Simulation summary

ZnCd3S3Se (P3m1), at 1 GPa | PBEsol | lowest optical phonon at the zone centre (negative if imaginary) 31.20 cm⁻¹
Sb2CrO2Te3 (I4/mmm), on the lattice of Sb2CrO2Se3 | SevenNet-0 (machine-learned potential) | lowest optical phonon at the zone centre (negative if imaginary) 32.06 cm⁻¹
LaCuAs (P63/mmc) | PBEsol | lowest optical phonon at the zone centre (negative if imaginary) 90.59 cm⁻¹
LaBi2O4Br (P4/mmm), +1.6% uniaxial strain along [100], other dimensions held | PBEsol | lowest optical phonon at the zone centre (negative if imaginary) 47.46 cm⁻¹ | mean electronic relative permittivity 6.204 | long-wavelength refractive index (mean over directions) 2.491
Ba3Y4O9 (R-3) | r2SCAN | lowest optical phonon at the zone centre (negative if imaginary) -133.8 cm⁻¹ | mean electronic relative permittivity 3.910 | long-wavelength refractive index (mean over directions) 1.977 | birefringence (extraordinary less ordinary index) 0.029
LaPdSn (P6$_3$/mmc, hexagonal) | r2SCAN | lowest optical phonon at the zone centre (negative if imaginary) 31.12 cm⁻¹
CsAgCdO2 (C2/m) | MACE-MPA-0 (machine-learned potential) | lowest optical phonon at the zone centre (negative if imaginary) 21.70 cm⁻¹
Y$_3$Fe$_2$Zn (P4/mmm, tetragonal) | r2SCAN | lowest optical phonon at the zone centre (negative if imaginary) 56.29 cm⁻¹